First-principles data

We ran hybrid DFT (HSE06) on Al5BiSi2Te4 [C2/m] and found that its calculated smallest valence-to-conduction band separation at the same k-point is 0.98 eV and its calculated electronic band gap E_g with SOC included is 0.88 eV.
When AgAuTiZn [F-43m] is calculated with DFT (r2SCAN), the position of the reflectivity dip is 390 nm and the dip reflectivity R_dip is 34 %.
When the HoTe2Tl (0001) surface [R-3m] is calculated with r²SCAN+rVV10, the surface energy σ is 0.32 J m⁻².
We ran r²SCAN+rVV10 with HSE06 band edges on a tetragonal BaO2 (001)/cubic Cs2PbCl6 (100) stack and found that its valence band discontinuity ΔE_v (positive if higher in the film) is 1.49 eV and its conduction band discontinuity ΔE_c (positive if higher in the film) is 2.93 eV.
When Ba_C in 4H-carborundum [P63mc] (on the 2b lattice site, (x, y, z) = (1/3, 2/3, 0.44)) is calculated with hybrid DFT (HSE06) (remark: further charges may be stable), the zero-phonon transition energy for hole capture by the q = +1 defect is 1.86 eV, the Franck–Condon relaxation energy on hole trapping by the +1 charge state is 0.19 eV, the mean phonon energy ħω for hole capture at q = +1 is 80 meV, the lower bound on the Huang–Rhys factor S for hole capture in charge state +1 is 2.3, the ΔE_b (classical, nonradiative hole capture, q = +1) is 3.74 eV and the peak emission energy E_em for hole capture at charge +1 (if radiative) is 1.67 eV.
We ran DFT (r2SCAN) on Au3CaSb2 [Immm] and found that its width of the energy range where the principal components of Re ε differ in sign is 0.00 eV and its mean interband ε″ (800–2500 nm) is 36.
We ran DFT (r2SCAN) on CaGeO4 [P-1] and found that its calculated bandgap energy is 1.26 eV.
When Ge_Al in beta-aluminium trifluoride (defect on 8d at 0.25, 0.25, 0, under the growth conditions where it forms most easily) is calculated with r²SCAN with HSE06 band edges, the formation energy E_f of the defect with charge +1 for a Fermi level at the top of the valence band is -4.46 eV, the formation energy E_f of the defect with charge 0 for a Fermi level at the top of the valence band is 2.03 eV and the formation energy E_f of the defect with charge -1 for a Fermi level at the top of the valence band is 8.53 eV.
We ran DFT (r2SCAN) on Ba2InRh3Sn4 [P-4m2] and found that its imaginary part of the dielectric constant due to interband transitions at 3 eV is 7.5 and its imaginary part of the dielectric constant due to interband transitions at 5 eV is 7.1.
We ran r²SCAN and r²SCAN+rVV10 on ZrTe5 (zirconium pentatelluride) [Cm] and found that its refractive index for light polarized at θ = 1° from z and φ = 180° from x is 2.783, its refractive index for light polarized along the b axis is 5.279 and its refractive index for light polarized at θ = 89° from z and φ = 0° from x is 5.394.
We ran DFT (r2SCAN) on Sc2NbCrC3 [Cmcm] and found that its C44 is 104 GPa, its C55 is 97.6 GPa and its C66 is 119 GPa.
We ran DFT (r2SCAN) on AlCa4Cu3 [Pmm2] and found that its distance between nearest copper atoms is 2.44 Å, its minimum copper–aluminum bond distance d_min is 2.47 Å, its minimum calcium–copper bond distance d_min is 2.99 Å and its minimum calcium–aluminum bond distance d_min is 3.13 Å.